With DFT-r2SCAN, we obtain for YCuO3 (space group P63cm, No. 185) an E_hull of 70 meV per atom, a cohesion energy of 5.54 eV atom⁻¹, a total density of states (TDOS) at E_F of 0.15 per eV per atom, a bare Sommerfeld coefficient of 1.75 mJ/(mol K²) and a ρ of 5.46 g/cm3.
With DFT-r2SCAN, we obtain for La4GaC (space group Cmc21, No. 36) an E_hull of 70 meV per atom, a cohesion energy of 4.65 eV atom⁻¹, a total density of states (TDOS) at E_F of 0.67 per eV per atom, a bare Sommerfeld coefficient of 9.54 mJ/(mol K²) and a ρ of 6.18 g/cm3.
With DFT-r2SCAN, we obtain for HoCo3B2 (space group P6/mmm, No. 191) an E_hull of 15 meV per atom, a total density of states (TDOS) at E_F of 0.32 per eV per atom, a bare Sommerfeld coefficient of 4.50 mJ/(mol K²), a ρ of 9.46 g/cm3 and a net non-4f magnetic moment of 0.00 μB per formula unit.
Calculations on CaAg3O(PO4)3 (space group P21/m, No. 11) with DFT-r2SCAN yield an E_hull of 102 meV per atom, a cohesion energy of 4.52 eV atom⁻¹, a total density of states (TDOS) at E_F of 0.15 per eV per atom, a bare Sommerfeld coefficient of 7.0 mJ/(mol K²) and a ρ of 4.32 g/cm3.
Calculations on Zr2Mo (space group Fd-3m, No. 227) with DFT-r2SCAN yield an E_hull of 87 meV per atom, a cohesion energy of 5.65 eV atom⁻¹, a total density of states (TDOS) at E_F of 0.89 per eV per atom, a bare Sommerfeld coefficient of 6.33 mJ/(mol K²) and a ρ of 7.50 g/cm3.
With DFT-r2SCAN, we obtain for Sc8Co2In (space group C2/m, No. 12) an E_hull of 84 meV per atom, a cohesion energy of 4.17 eV atom⁻¹, a total density of states (TDOS) at E_F of 0.78 per eV per atom, a bare Sommerfeld coefficient of 20.2 mJ/(mol K²) and a ρ of 4.15 g/cm3.
With DFT-r2SCAN, we obtain for Ni3Cu (space group Pnma) an E_hull of 57 meV per atom, a cohesion energy of 4.41 eV atom⁻¹, a total density of states (TDOS) at E_F of 0.98 per eV per atom, a bare Sommerfeld coefficient of 9.28 mJ/(mol K²) and a ρ of 9.28 g/cm3.
Calculations on Sr2Pd6As (space group C2/m) with DFT-r2SCAN yield an E_hull of 58 meV per atom, a cohesion energy of 4.06 eV atom⁻¹, a total density of states (TDOS) at E_F of 0.51 per eV per atom, a bare Sommerfeld coefficient of 10.80 mJ/(mol K²) and a ρ of 8.58 g/cm3.
Calculations on CaScSe2 (space group P4/nmm, No. 129) with DFT-r2SCAN yield an E_hull of 66 meV per atom, a cohesion energy of 4.81 eV atom⁻¹, a total density of states (TDOS) at E_F of 0.35 per eV per atom, a bare Sommerfeld coefficient of 3.32 mJ/(mol K²) and a ρ of 4.39 g/cm3.
Calculations on Cu5Si (pentacopper silicide) (space group Cm, No. 8) with DFT-r2SCAN yield an E_hull of 53 meV per atom, a cohesion energy of 4.04 eV atom⁻¹, a total density of states (TDOS) at E_F of 0.30 per eV per atom, a bare Sommerfeld coefficient of 4.20 mJ/(mol K²) and a ρ of 8.26 g/cm3. As measured, Cu5Si (cubic, P4332) has a density of 7.9 g/cm³.
Calculations on Cu6Zn2Ge (space group P-1, No. 2) with DFT-r2SCAN yield an E_hull of 44 meV per atom, a cohesion energy of 3.38 eV atom⁻¹, a total density of states (TDOS) at E_F of 0.26 per eV per atom, a bare Sommerfeld coefficient of 5.49 mJ/(mol K²) and a ρ of 8.76 g/cm3.
With DFT-r2SCAN, we obtain for Ti6InAl (space group P-6m2) an E_hull of 16 meV per atom, a cohesion energy of 4.49 eV atom⁻¹, a total density of states (TDOS) at E_F of 0.42 per eV per atom, a bare Sommerfeld coefficient of 8.00 mJ/(mol K²) and a ρ of 5.12 g/cm3.
Calculations on Mg4Ag5Bi (space group P4/mmm, No. 123) with DFT-r2SCAN yield an E_hull of 75 meV per atom, a cohesion energy of 2.47 eV atom⁻¹, a total density of states (TDOS) at E_F of 0.33 per eV per atom, a bare Sommerfeld coefficient of 7.9 mJ/(mol K²), a ρ of 7.26 g/cm3 and a ΔH_f (incl. SOC) of -0.117 eV atom⁻¹.
With DFT-r2SCAN, we obtain for ScMg6Zn6 (space group Immm, No. 71) an E_hull of 43 meV per atom, a cohesion energy of 1.91 eV atom⁻¹, a total density of states (TDOS) at E_F of 0.26 per eV per atom, a bare Sommerfeld coefficient of 7.9 mJ/(mol K²) and a ρ of 4.18 g/cm3.
Calculations on La3Rh2Sn4 (space group C2/m) with DFT-r2SCAN yield an E_hull of 30 meV per atom, a cohesion energy of 4.83 eV atom⁻¹, a total density of states (TDOS) at E_F of 0.60 per eV per atom, a bare Sommerfeld coefficient of 12.69 mJ/(mol K²), a ρ of 7.72 g/cm3 and a ΔH_f (incl. SOC) of -0.863 eV atom⁻¹.
With DFT-r2SCAN, we obtain for Ir2FeGa (space group Fm-3m, No. 225) an E_hull of 0.0 meV per atom, a cohesion energy of 5.79 eV atom⁻¹, a total density of states (TDOS) at E_F of 0.52 per eV per atom, a bare Sommerfeld coefficient of 4.92 mJ/(mol K²), a ρ of 15.47 g/cm3 and a ΔH_f (incl. SOC) of -0.329 eV atom⁻¹.
With DFT-r2SCAN, we obtain for BiCd2ZrO6 (space group R3, No. 146) an E_hull of 75 meV per atom, a cohesion energy of 4.60 eV atom⁻¹, a total density of states (TDOS) at E_F of 0.17 per eV per atom, a bare Sommerfeld coefficient of 3.9 mJ/(mol K²), a ρ of 7.50 g/cm3 and a ΔH_f (incl. SOC) of -1.835 eV atom⁻¹.
Calculations on YAl4Sn (space group F-43m) with DFT-r2SCAN yield an E_hull of 109 meV per atom, a cohesion energy of 3.83 eV atom⁻¹, a total density of states (TDOS) at E_F of 0.55 per eV per atom, a bare Sommerfeld coefficient of 7.80 mJ/(mol K²), a ρ of 4.40 g/cm3 and a ΔH_f (incl. SOC) of -0.205 eV atom⁻¹.
With DFT-r2SCAN, we obtain for La3Ni4Sn2 (space group C2/m, No. 12) an E_hull of 60 meV per atom, a cohesion energy of 4.60 eV atom⁻¹, a total density of states (TDOS) at E_F of 0.58 per eV per atom, a bare Sommerfeld coefficient of 12.33 mJ/(mol K²), a ρ of 7.63 g/cm3 and a ΔH_f (incl. SOC) of -0.501 eV atom⁻¹.
With r2SCAN+U, we obtain for Tl2NiRh3F12 (space group R-3m, No. 166) an E_hull of 51 meV per atom, a total density of states (TDOS) at E_F of 0.25 per eV per atom, a bare Sommerfeld coefficient of 10.6 mJ/(mol K²), a ρ of 5.87 g/cm3 and a ΔH_f (incl. SOC) of -1.859 eV atom⁻¹.
Calculations on LaCoSi (space group P21/c, No. 14) with DFT-r2SCAN yield an E_hull of 38 meV per atom, a cohesion energy of 5.05 eV atom⁻¹, a total density of states (TDOS) at E_F of 0.43 per eV per atom, a bare Sommerfeld coefficient of 3.03 mJ/(mol K²) and a ρ of 6.38 g/cm3.
With r2SCAN+rVV10, we obtain for Rb4Pu3SnTe8 (space group R-3m, No. 166) an E_hull of 21 meV per atom, a cohesion energy of 3.62 eV atom⁻¹, a total density of states (TDOS) at E_F of 0.73 per eV per atom, a bare Sommerfeld coefficient of 27.4 mJ/(mol K²), a ρ of 6.00 g/cm3 and a ΔH_f (incl. SOC) of -1.236 eV atom⁻¹.
With DFT-r2SCAN, we obtain for SrLaZnIn (space group F-43m, No. 216) an E_hull of 59 meV per atom, a cohesion energy of 2.82 eV atom⁻¹, a total density of states (TDOS) at E_F of 0.44 per eV per atom, a bare Sommerfeld coefficient of 4.16 mJ/(mol K²) and a ρ of 5.58 g/cm3.
With DFT-r2SCAN, we obtain for CaIrSi2 (space group Cmcm, No. 63) an E_hull of 75 meV per atom, a cohesion energy of 5.38 eV atom⁻¹, a total density of states (TDOS) at E_F of 0.33 per eV per atom, a bare Sommerfeld coefficient of 3.08 mJ/(mol K²), a ρ of 6.57 g/cm3 and a ΔH_f (incl. SOC) of -0.739 eV atom⁻¹.
Calculations on CaRuPdSi2 (space group I-4m2) with DFT-r2SCAN yield an E_hull of 0.0 meV per atom, a cohesion energy of 5.18 eV atom⁻¹, a total density of states (TDOS) at E_F of 0.30 per eV per atom, a bare Sommerfeld coefficient of 3.60 mJ/(mol K²) and a ρ of 5.97 g/cm3.
Calculations on Ca4ScNb3N8 (space group R-3m, No. 166) with DFT-r2SCAN yield an E_hull of 39 meV per atom, a cohesion energy of 5.86 eV atom⁻¹, a total density of states (TDOS) at E_F of 0.22 per eV per atom, a bare Sommerfeld coefficient of 8.2 mJ/(mol K²) and a ρ of 5.05 g/cm3.
With DFT-r2SCAN, we obtain for DyZn5 (space group P6/mmm, No. 191) an E_hull of 0.0 meV per atom, a total density of states (TDOS) at E_F of 0.29 per eV per atom, a bare Sommerfeld coefficient of 4.14 mJ/(mol K²) and a ρ of 8.23 g/cm3.
Calculations on Ti3Pd3Ge2Si (space group P-62m) with DFT-r2SCAN yield an E_hull of 21 meV per atom, a cohesion energy of 5.07 eV atom⁻¹, a total density of states (TDOS) at E_F of 0.25 per eV per atom, a bare Sommerfeld coefficient of 5.31 mJ/(mol K²) and a ρ of 7.71 g/cm3.
Calculations on CuFeS4 (space group P2/m) with DFT-r2SCAN yield an E_hull of 60 meV per atom, a cohesion energy of 3.70 eV atom⁻¹, a total density of states (TDOS) at E_F of 0.38 per eV per atom, a bare Sommerfeld coefficient of 5.34 mJ/(mol K²) and a ρ of 4.60 g/cm3.
With DFT-r2SCAN, we obtain for Ta2V3B2 (space group C2/m) an E_hull of 78 meV per atom, a cohesion energy of 6.59 eV atom⁻¹, a total density of states (TDOS) at E_F of 0.65 per eV per atom, a bare Sommerfeld coefficient of 10.78 mJ/(mol K²), a ρ of 10.43 g/cm3 and a ΔH_f (incl. SOC) of -0.543 eV atom⁻¹.
Calculations on BaSr10Ca6 (space group P-31m) with DFT-r2SCAN yield an E_hull of 61 meV per atom, a cohesion energy of 1.86 eV atom⁻¹, a total density of states (TDOS) at E_F of 0.87 per eV per atom, a bare Sommerfeld coefficient of 35.0 mJ/(mol K²) and a ρ of 2.29 g/cm3.
Calculations on TiTa4Nb4 (space group I4/mmm) with DFT-r2SCAN yield an E_hull of 26 meV per atom, a cohesion energy of 6.89 eV atom⁻¹, a total density of states (TDOS) at E_F of 1.32 per eV per atom, a bare Sommerfeld coefficient of 28.08 mJ/(mol K²), a ρ of 11.77 g/cm3 and a ΔH_f (incl. SOC) of 0.016 eV atom⁻¹.